DFT results

PBEsol gives orthorhombic U2Ni9Al [Immm] a conventional cell volume (Z = 2) of 311.8 Å³ and a volume per atom of 12.99 Å³.

PBE+U gives monoclinic FeCoAs2O8 [C2] a volume of the unit cell (24 atoms) of 235.7 Å³.

r²SCAN+rVV10 gives orthorhombic Sr2PtO3 [Imm2] a unit cell volume (12 atoms) of 180.8 Å³ and a volume per atom of 15.07 Å³.

PBEsol gives orthorhombic Ca6Mg3Ag2Au [Cmmm] a unit cell volume (Z = 2) of 642.3 Å³.